formula; space group; system; theory; isomer shift against a source in SmPd3 (Gd) [mm/s]; quadrupole coupling (Gd) [mm/s]; field gradient Vzz (Gd) [×10²¹ V/m²]; field gradient's asymmetry (Gd)
GdBiO4; C2/c; 155Gd Mössbauer effect; r²SCAN; 0.53; -4.05; -9.19; 0.17
L21 GdAg2In; -; 155Gd Mössbauer effect; r²SCAN; 0.47; -0.11; -0.25; 0.00
Gd(SeO3)Cl; Pnma; 155Gd Mössbauer spectrum; r²SCAN; 0.55; -4.76; -10.8; 0.50